r²SCAN run on 3C-SiC (F-43m), N_C–V_C complex finished: (2+/3+) charge transition level above the VBM = 0.77 eV, (+/2+) charge transition level above the VBM = 1.03 eV, (0/+) charge transition level above the VBM = 1.41 eV, acceptor ionization energy (−/0) = 1.78 eV
HSE run on Au2(SeO3)2(SeO4) (Cmc21), S on O's site, site 8b at 0.08 0.04 0.18 finished: (0/+) charge transition level above the VBM = 0.63 eV, donor ionization energy (0/+) = 2.04 eV
r2SCAN with HSE06 band edges run on Mg2SeS (P3m1), point defect V_Se finished: (+/2+) charge transition level above the VBM = 1.95 eV, (+/2+) charge transition level below the CBM = 1.91 eV, (0/+) charge transition level above the VBM = 2.19 eV, donor ionization energy (0/+) = 1.67 eV
r2SCAN+rVV10 with HSE06 band edges run on RbI3 (Pnma), point defect Se_I, 4c site (0.13, 0.25, 0.54) finished: (0/+) charge transition level above the VBM = 1.03 eV, donor ionization energy (0/+) = 1.55 eV, acceptor ionization energy (−/0) = 1.05 eV, (−/0) charge transition level below the CBM = 1.53 eV
r²SCAN run on a-Ti0.3333O0.6667, point defect Ti_i, site-averaged (remark: the same calculation in HSE06 failed its lab check; a learned potential made the glass) finished: (3+/4+) charge transition level above the VBM = 2.47 eV, (2+/3+) charge transition level above the VBM = 2.75 eV, (+/2+) charge transition level above the VBM = 2.74 eV, (2+/4+) charge transition level above the VBM = 2.61 eV, (+/3+) charge transition level above the VBM = 2.74 eV
r2SCAN+rVV10 with HSE06 band edges run on CdAlSbTe (R3m), point defect Si_Al finished: (0/+) charge transition level above the VBM = 1.48 eV, donor ionization energy (0/+) = 0.30 eV, acceptor ionization energy (−/0) = 1.50 eV, (−/0) charge transition level below the CBM = 0.27 eV
r²SCAN run on wurtzite GaN (P63mc), Al on Ga's site next to Fe on Ga's site finished: acceptor ionization energy (−/0) = 2.48 eV
r2SCAN with HSE06 band edges run on BaGa(BO3)F2 (P63/m), Ba vacancy finished: (2−/−) charge transition level above the VBM = 2.06 eV, (2−/−) charge transition level below the CBM = 5.16 eV
DD-RSH-CAM run on diopside (CaMgSi2O6) (C2/c), O vacancy, site 8f at 0.14 0.25 0.68 (remark: further charges may be stable) finished: (0/2+) charge transition level above the VBM = 5.35 eV, (0/2+) charge transition level below the CBM = 3.89 eV
r2SCAN with HSE06 band edges run on beta-K2SO4-type Ba2SiO4, point defect Si_i finished: (2+/4+) charge transition level above the VBM = 3.12 eV, (2+/4+) charge transition level below the CBM = 3.30 eV, (+/2+) charge transition level above the VBM = 3.65 eV, (+/2+) charge transition level below the CBM = 2.77 eV
HSE run on α-NdB3O6, point defect V_O, 8f site at (0.11, 0.11, 0.71) (remark: 4f levels left out) finished: (0/2+) charge transition level above the VBM = 3.81 eV, (0/2+) charge transition level below the CBM = 3.57 eV, acceptor ionization energy (−/0) = 6.20 eV, (−/0) charge transition level below the CBM = 1.18 eV, (2−/−) charge transition level above the VBM = 6.26 eV, (2−/−) charge transition level below the CBM = 1.12 eV
r2SCAN with HSE06 band edges run on La2MgPtO6 (P21/c), point defect Pt_La finished: (3−/2−) charge transition level above the VBM = 2.92 eV, (3−/2−) charge transition level below the CBM = 0.98 eV